We ran r²SCAN on Ca₃(PO₄)₂ (0001) in R-3m (top layer Ca, then 3 O) and found that its mean in-plane tensile surface stress is 0.0 N/m.
When FeRh₄PdGa₂ in P4/mmm is calculated with r2SCAN with spin–orbit coupling, the Pd orbital moment for magnetization along the c axis is 0.061 μ_B.
We ran r2SCAN+U shifted to the HSE06 gap on CaWF6 in R-3 and found that its n∞ is 1.49, its electronic dielectric constant is 2.23, its refractive index at 589 nm is 1.52, its optical anisotropy Δn in the long-wavelength limit is 0.009, its optical anisotropy Δn (589 nm) is 0.026 and its direct absorption edge (α = 1 μm⁻¹) is 2.21 eV.
When a-La₀.₅₃Zr₀.₄Te₀.₀₇O₁.₇₃₅ is calculated with r2SCAN+rVV10 (remark: a learned potential made the glass), the constant-volume specific heat (harmonic approximation, 500 K) is 0.427 J/g·K and the constant-volume specific heat (harmonic approximation, 600 K) is 0.438 J/g·K.
We ran r²SCAN on B2 RuAl (T = 600 K) (remark: metallic, and in good metals electrons carry most of the heat; by r2SCAN, their part is 110 W/(m K) at 300 K; the lattice part leaves out scattering by electrons, so may be too high) and found that its phonon thermal conductivity (κph) is 20 W/mK, its isotopically pure lattice thermal conductivity is 21 W/mK, its lattice thermal conductivity at a crystallite size of 100 nm is 11 W/mK, its thermal diffusivity of the lattice is 6.6 mm²/s, its CV/V is 3.03 MJ/(m³ K) and its heat-capacity-weighted anharmonic linewidth-to-frequency ratio in percent is 2.5.
When an InSb channel with an a-HfO₂ dielectric is calculated with r2SCAN with hybrid band edges (remark: a learned potential made the glass; this method failed its lab check), the ΔEc (barrier for electrons) is 3.349 eV and the ΔEv (barrier for holes) is 2.868 eV.
We ran r2SCAN+rVV10 shifted to the HSE06 gap on C8H4BrN2OTl in P21/c and found that its direct absorption edge (α = 1 μm⁻¹) is 3.12 eV, its theoretical optical absorption onset relative to Eg is 0.10 eV, its direct absorption edge (α = 10 μm⁻¹) is 3.32 eV, its coefficient of direct absorption for 589 nm light is 0.00 per μm and its limiting efficiency of a 0.5-micrometre-thick solar cell based on the direct absorption spectrum is 3.1 %.
When Y₂Sc₃Sn₄ in P2₁/c is calculated with r²SCAN, the G-modulus is 44.7 GPa, the Young's modulus of elasticity is 111 GPa, the ν is 0.24, the volumetric mass density is 5.77 g cm⁻³, the bulk modulus is 72.3 GPa and the universal elastic anisotropy (AU) is 0.26.
When GaAlS₃ in Cmc2₁ is calculated with r2SCAN and r2SCAN+rVV10, the static dielectric constant ε0 is 10.
We ran GGA-PBEsol on Ti₂GaC MAX phase in P6₃/mmc (+2.4% [0001] uniaxial strain) and found that its near-Fermi-level density of states (DOS, window half-width ≈ 0.2 eV) is 0.338 states/eV per atom, its E(ε) − E(0) is 5.886 meV per atom and its uniaxial tensile stress (negative in compression) is 6.020 GPa.
We ran r²SCAN on PuPd₈ (1 0 1) in I4/mmm and found that its work function φ is 4.6 eV.
When delafossite CuCoO2 in R-3m (at 300 K) is calculated with r2SCAN+U, the median MFP of heat-carrying phonons is 150 nm, the median phonon group velocity (heat-carrying modes) is 4.2 km/s and the median τph (heat carriers) is 31 ps.